Calculated properties

Q: What does DFT-PBEsol give for Cs₆ZnTl₆Ge₆ in R3̄, rhombohedral?
A: The theoretical density is 5.84 g/cm³ and the energy above the convex hull of competing phases is 26 meV/atom.

Q: What does r2SCAN+rVV10 and r2SCAN give for Ag₂In₂TeS₃ in C2, monoclinic?
A: The ν of the strongest IR band is 272 cm-1, the IR intensity of the most intense mode is 364 km/mol, the total intensity of the IR-active modes is 2009 km/mol and the highest polar longitudinal optical phonon frequency is 336 cm-1.

Task: estimate the DFT (r2SCAN) result for CaPtIn₅ in P4/mmm, tetragonal.
Answer: optical reflectivity R at 450 nm 58 %, optical reflectivity R at 550 nm 71 %, optical reflectivity R at 633 nm 70 % and optical reflectivity R at 650 nm 70 %

Task: estimate the DFT (r2SCAN) result for MgHf5N6 in C2/m.
Answer: B_0 261 GPa

Q: What does r2SCAN+rVV10 give for ordered Rb₁.₅Li₁.₅As in R3̄m, rhombohedral?
A: The effective mass of electrons is 0.22 m₀.

Q: What does DFT (r2SCAN) give for Sm₅Ru₁₉P₁₂ in P6̄2m, hexagonal?
A: The C11 is 339 GPa, the C12 is 186 GPa, the C13 is 153 GPa, the C33 is 317 GPa and the C44 is 125 GPa.

Q: What does DFT (LDA) give for Rb2H2Se in C2/c?
A: The lowest zone-centre optic mode frequency (negative when imaginary) is -205.5 cm-1.

Task: estimate the BLYP result for CrIr₃ in Pm3̄m, cubic.
Answer: net magnetization 0.33 μB per atom